Calculated properties

Within r2SCAN+rVV10, a film of cubic ScPd3(100) on rutile RuO2(110) is found to have a work of separation of 3.20 J/m², a shortest distance across of 2.04 Å and a contact potential of -1.34 eV.